Calculated properties

InN₂Sc [P3m1, no. 156] | LAK | volume of the unit cell 61.87 Å³ | number of formula units Z 1
Cd5S4Se [Imm2] | PBEsol | volume of the unit cell (20 atoms) 509.0 Å³
Mg₃SSe₂ [P3m1, no. 156] | SevenNet-l3i5 (machine-learned potential) | volume of the unit cell 153.8 Å³ | number of formula units Z 1 | volume per atom 25.63 Å³
vacancy-ordered double perovskite Br₆Rb₂Sn | PBE+D3 | volume of the unit cell (Z = 4) 1277 Å³
TiReCo2 [Fm-3m] | r2SCAN | volume of the unit cell (Z = 4) 209.9 Å³
N₂SZr₂ [I4/mmm, no. 139] | r2SCAN+SOC | volume of the unit cell (10 atoms) 205.9 Å³
tetragonal O₃SrTi [I4/mcm, no. 140] | rigid-ion Morse (force field) (remark: doubtful) | volume of the unit cell 241.4 Å³ | number of formula units Z 4 | volume per atom 12.07 Å³
AgSn₂Ti₆ [P6̄2m, no. 189] | HSE06 | volume of the unit cell (Z = 1) 163.3 Å³
O₆Sn₂Zr [P3̄1m, no. 162] | r2SCAN | volume of the unit cell (Z = 1) 110.0 Å³ | volume per atom 12.22 Å³
BeLiP [P4/nmm, no. 129] | r2SCAN+rVV10 | volume of the unit cell (6 atoms) 77.64 Å³ | volume per atom 12.94 Å³
cuprostibite (Cu₂Sb) | r2SCAN0 | volume of the unit cell 97.14 Å³ | number of formula units Z 2
Co₂MgO₃ [Cmmm, no. 65] | PET-OMat-S (machine-learned potential) | volume of the unit cell (12 atoms) 133.4 Å³ | volume per atom 11.12 Å³
Al₄As₃InSb₂ [C2, no. 5] | r2SCAN | volume of the unit cell 526.1 Å³ | number of formula units Z 2 | volume per atom 26.30 Å³
Cs2SnO2Se [Cmcm] | r2SCAN+rVV10 | volume of the unit cell (Z = 4) 609.1 Å³
cubic Cl₃MgRb | HSE06 | volume of the unit cell 126.9 Å³ | number of formula units Z 1
Y3TiN [Pm-3m] | LDA (remark: doubtful) | volume of the unit cell (Z = 1) 105.1 Å³ | volume per atom 21.02 Å³
RhY₈Zn₂ [C2/m, no. 12] | r2SCAN | volume of the unit cell 587.4 Å³ | number of atoms in the cell 22
Ca₂SSb₂Sr₂ [I4/mmm, no. 139] | r2SCAN+rVV10 | volume of the unit cell 455.8 Å³ | number of atoms in the cell 14
Na₂S₃SeSnZn [Cm, no. 8] | PET-OMAD-S (machine-learned potential) | volume of the unit cell (16 atoms) 406.4 Å³
Co₂NiSi₂V [Pmn2₁, no. 31] | MACE-MPA-0 (machine-learned potential) | volume of the unit cell 138.0 Å³ | number of atoms in the cell 12
MnP-type TeZr | r2SCAN+rVV10 | volume of the unit cell (8 atoms) 195.8 Å³
TbFe8NiSi2 [I41/amd] | PBE | volume of the unit cell 614.4 Å³ | number of atoms in the cell 48
Ru2Al3 [I4/mmm] | BEEF-vdW | volume of the unit cell 138.5 Å³ | number of formula units Z 2
Pd₃S₈V₂ [P3̄m1, no. 164] | rVV10 | volume of the unit cell 299.1 Å³ | number of atoms in the cell 13